Computed values

At the r2SCAN+rVV10 level, NbP (001) covered by LaCuO3 (01-12) shows a shortest nearest-neighbour distance across the interface of 1.97 Å.

At the r2SCAN+rVV10 level, Fm-3m Ag(110) on R-3m KDyS2(10-14) shows a shortest nearest-neighbour distance across the interface of 2.58 Å and an interface dipole barrier of 1.26 eV.

According to r2SCAN+rVV10, CaI2 (0001) covered by CoGa3 (111) has a shortest nearest-neighbour distance across the interface of 2.83 Å and an interface dipole barrier of 0.923 eV.

According to r2SCAN+rVV10, SnO (001) covered by Cu3NbSe4 (100) has a shortest nearest-neighbour distance across the interface of 2.58 Å.

According to r2SCAN+rVV10, AgInO2 (01-12) covered by TmMg (100) has a shortest nearest-neighbour distance across the interface of 2.00 Å and an interface dipole barrier of -1.01 eV.

At the r2SCAN+rVV10 level, Im-3m W(100) on P2/c InNbO4(010) shows a shortest nearest-neighbour distance across the interface of 2.05 Å and an interface dipole barrier of 0.61 eV.

At the r2SCAN+rVV10 level, C2/m Ni3Sn4(100) on F-43m ZnS(100) shows a shortest nearest-neighbour distance across the interface of 2.15 Å.

According to r2SCAN+rVV10, Te (10-10) covered by TiTe2 (0001) has a shortest nearest-neighbour distance across the interface of 3.46 Å and an interface dipole barrier of 0.29 eV.

At the r2SCAN+rVV10 level, AlN (10-10) covered by LaSn3 (100) shows a shortest nearest-neighbour distance across the interface of 2.43 Å and an interface dipole barrier of -0.568 eV.

At the r2SCAN+rVV10 level, ZnCN2 (100) covered by Pb2ZrTiO6 (100) [perovskite (110)] shows a shortest nearest-neighbour distance across the interface of 1.92 Å.

At the r2SCAN+rVV10 level, P63/mmc Zr(10-10) on I41/a SrAu2O4(100) shows a shortest nearest-neighbour distance across the interface of 1.97 Å and an interface dipole barrier of -0.98 eV.

According to r2SCAN+rVV10, P2/c GdTaO4(11-1) on Pn-3m SiC2N4(100) has a shortest nearest-neighbour distance across the interface of 1.67 Å.